First-principles data

Formula; Space group; Method; Result
hexagonal ReWS2Se2; P-6m2; rev-vdW-DF2; "volume of the unit cell 113.8 Å³; number of formula units Z 1"
orthorhombic Na2UMo2O10; P2_12_12_1; r2SCAN; unit cell volume (60 atoms) 988.2 Å³